B3LYP+SOC gives Hg<sub>4</sub>Mg<sub>3</sub>Se<sub>7</sub> (R3m) (R3m ordering, 29% unlike pairs) (remark: doubtful: it includes the strain energy of another functional's geometry) an energy difference ΔE with respect to the R3m arrangement having 14% dissimilar-atom pairs of 0.667 meV atom⁻¹.